Simulation summary

formula & space group & case & method & remark & result \\
\hline
magnesium platinum silicide (Mg4PtSi2) & No. 166 & silver substitutional on platinum, substituted fraction x = 1/4 & MS-B86bl & - & density of states within about 0.4 eV of the Fermi level 0.318 states/eV per atom \\
K2Pb3(CO3)3F2 & No. 194 & - & r2SCAN+rVV10 & - & mean electron effective mass 0.60 m_e \\
strontium calcium iridium oxide (Sr3CaIrO6) & No. 167 & - & r2SCAN & may be too low, without LO-TO splitting & highest phonon frequency 614 cm-1 \\
Ca-Ni-Rh-Sn compound Ca2NiRhSn2 & No. 26 & - & r2SCAN & - & states at the Fermi level per eV per atom of its element (Ca 3d) 0.30; states at the Fermi level per eV per atom of its element (Ni 3d) 0.49; states at the Fermi level per eV per atom of its element (Rh 4d) 0.50; states at the Fermi level per eV per atom of its element (Sn 5s) 0.030; states at the Fermi level per eV per atom of its element (Sn 5p) 0.51 \\